Calculated properties

LaMn$_2$AlGaC (P4mm, no. 99)
functional: MACE-MPA-0 (machine-learned potential)
unit cell volume (6 atoms): 92.00 Å³
volume per atom: 15.33 Å³

Zr3VN (C2/m)
functional: PET-OMAD-S (machine-learned potential)
unit cell volume: 340.9 Å³
number of atoms in the cell: 20

La$_3$In$_2$ (Immm, no. 71)
functional: PBEsol
unit cell volume (Z = 2): 305.3 Å³
volume per atom: 30.53 Å³

LaCoGe$_3$ (I4mm, no. 107)
functional: LDA
unit cell volume: 176.4 Å³
number of atoms in the cell: 10

Sn$_3$Ge$_8$C (Pm, no. 6)
functional: PBE+D3
unit cell volume: 293.5 Å³
number of atoms in the cell: 12
volume per atom: 24.46 Å³

Ag$_5$In$_3$Sb$_4$ (Pmm2, no. 25)
functional: LDA
unit cell volume (Z = 1): 267.2 Å³
volume per atom: 22.27 Å³

SrAg$_2$Te$_2$ (P-3m1, no. 164)
functional: LDA
unit cell volume (Z = 1): 134.5 Å³

La$_3$ScSe$_6$ (Pnnm, no. 58)
functional: r2SCAN+rVV10
unit cell volume: 1055 Å³
number of formula units Z: 4

Li$_6$MgTe$_4$ (P-4m2, no. 115)
functional: r2SCAN
unit cell volume: 274.1 Å³
number of formula units Z: 1

ZnPd3 (P63/mmc)
functional: PET-OMat-S (machine-learned potential)
unit cell volume (8 atoms): 119.9 Å³

Na$_2$ZnCl$_4$ (sodium tetrachlorozincate) (Cmmm, no. 65)
functional: WC
unit cell volume: 336.4 Å³
number of atoms in the cell: 14

W (P63/mmc)
functional: PET-OMat-S (machine-learned potential)
unit cell volume: 33.14 Å³
number of atoms in the cell: 2

2H-aluminum nitride
functional: r2SCAN
unit cell volume (Z = 2): 41.60 Å³
volume per atom: 10.40 Å³

Co$_2$NiSi$_6$ (P-3m1, no. 164)
functional: PET-OMat-S (machine-learned potential)
unit cell volume (Z = 1): 116.0 Å³

BeAl$_2$S$_4$ (Fd-3m, no. 227)
functional: r2SCAN+rVV10
unit cell volume: 914.5 Å³
number of formula units Z: 8

La$_2$Ru$_4$SiGe$_3$N$_2$ (Amm2, no. 38)
functional: r2SCAN
unit cell volume: 409.3 Å³
number of formula units Z: 2
volume per atom: 17.06 Å³

ScInY$_2$N$_4$ (C2/m, no. 12)
functional: r2SCAN
unit cell volume (16 atoms): 213.1 Å³

Sn$_2$Pb$_6$Se$_5$Te$_2$S (Pm, no. 6)
functional: PBEsol
unit cell volume: 465.6 Å³
number of atoms in the cell: 16
volume per atom: 29.10 Å³

ordered In0.5Ga0.5Al2NP2 (Cm)
functional: PBEsol
unit cell volume (24 atoms): 417.9 Å³

Y$_2$SbSe (R-3m, no. 166)
functional: r2SCAN
unit cell volume (hexagonal axes, Z = 3): 322.6 Å³
volume per atom: 26.88 Å³

GaAlAs$_2$ (R3m, no. 160)
functional: PBE
unit cell volume (hexagonal axes): 567.4 Å³
number of formula units Z: 6

body-centered cubic vanadium
functional: PBEsol, at 300 K with vibrations, on the crystal relaxed again in that
unit cell volume: 26.12 Å³
number of atoms in the cell: 2

In4GaP2Sb3 (Cm)
functional: PET-MAD-S 1.6 (machine-learned potential)
unit cell volume: 594.2 Å³
number of formula units Z: 2

CuRu$_2$P$_2$I$_2$ (F-43m, no. 216)
functional: MACE-MPA-0 (machine-learned potential)
unit cell volume: 1234 Å³
number of formula units Z: 8
volume per atom: 22.04 Å³